Computed values

formula  symmetry  theory  remark  result
CoPa2O6  C2/c  r2SCAN+U  -  unit cell volume (36 atoms) 450.7 Å³
MgHf2Pt3  Imma  r²SCAN  -  unit cell volume (Z = 4) 430.6 Å³; volume per atom 17.94 Å³
CaAg2SiSe3S  P1  MACE-MPA-0 (machine-learned potential)  -  unit-cell volume (Z = 1) 200.7 Å³
Lu6As2PSb3  C2/m  r²SCAN  -  unit cell volume (Z = 2) 599.3 Å³
YRuAl  P-62m  GGA-PBEsol  -  volume of the unit cell 165.8 Å³; number of atoms in the cell 9
HfTiGeSi3  C2  GGA-PBEsol  -  volume of the conventional unit cell 182.4 Å³; number of formula units Z 2; volume per atom 15.20 Å³
In3GaS4  R3m  r²SCAN  -  unit cell volume (hexagonal axes) 1259 Å³; number of atoms in the cell 48
TiHf2NbC4  C2/m  GGA-PBEsol  -  unit cell volume (16 atoms) 181.3 Å³
NbRuCoAg  Pmmm  GGA-PBEsol  -  conventional cell volume (4 atoms) 56.37 Å³
LaFeNiP2  I-4m2  r²SCAN  -  volume of the conventional unit cell (Z = 2) 164.9 Å³; volume per atom 16.49 Å³
Zr3Pd2Cu  Cmmm  optB88-vdW  -  unit cell volume 217.8 Å³; number of atoms in the cell 12
InAl4P3N2  R3m  GGA-PBEsol  -  unit cell volume (hexagonal axes, Z = 3) 509.4 Å³; volume per atom 16.98 Å³
Ba2TiO4  I4/mmm  r²SCAN  -  cell volume V (Z = 2) 214.2 Å³
Ge2SnN4  R3m  PET-OMat-S (machine-learned potential)  -  conventional cell volume (hexagonal axes) 479.0 Å³; number of formula units Z 6; volume per atom 11.41 Å³
AgCu2PTe4  Ama2  PET-OMat-S (machine-learned potential)  -  conventional cell volume 884.5 Å³; number of atoms in the cell 32
NaSc4Se5  Immm  r2SCAN+rVV10  -  cell volume 414.6 Å³; number of atoms in the cell 20; volume per atom 20.73 Å³
Ni5ZnSe  P4/mmm  r²SCAN  -  unit-cell volume 84.14 Å³; number of formula units Z 1
SrReN3  C2/c  GGA-PBE  -  unit-cell volume 699.6 Å³; number of formula units Z 8
InAlN2  Pmn21  RPBE+D3  -  volume of the unit cell 103.8 Å³; number of atoms in the cell 8; volume per atom 12.98 Å³
hexagonal VSi2  -  r²SCAN  -  conventional cell volume (Z = 3) 112.5 Å³
Dy6Ni2Ga  Immm  r²SCAN  -  cell volume 869.4 Å³; number of formula units Z 4; volume per atom 24.15 Å³
GeSc4Se7  P-3m1  rev-vdW-DF2  -  cell volume V (Z = 1) 285.7 Å³
MgRh2Al2  P4/mbm  r²SCAN  -  volume of the conventional unit cell (Z = 2) 148.9 Å³
PtNi2Ge3  P4/mmm  HSE  -  unit cell volume (6 atoms) 81.70 Å³
SrFe2OS2  Pmmn  r²SCAN  -  unit cell volume (Z = 2) 224.6 Å³; volume per atom 18.72 Å³
Ca4AgZn3  Pmm2  r²SCAN  -  unit cell volume (Z = 1) 211.1 Å³
GaAl2As2Sb  P3m1  GGA-PBE  -  conventional cell volume 155.2 Å³; number of atoms in the cell 6
Ta3Ni2  I4/mmm  GGA-PBEsol  doubtful: it relaxed to a cell whose proportions differ from the given one's by over 8%  cell volume 148.2 Å³; number of formula units Z 2
MgFeSn4  I4/mcm  r²SCAN  -  unit cell volume 531.1 Å³; number of formula units Z 4
Ru2PdNiSiGe3  Cm  r²SCAN  -  unit cell volume 462.2 Å³; number of formula units Z 4
Ni2CuAl3  P3m1  AM05  -  unit cell volume 76.51 Å³; number of atoms in the cell 6
IrSbP  Pc  r²SCAN  -  cell volume V 223.7 Å³; number of formula units Z 4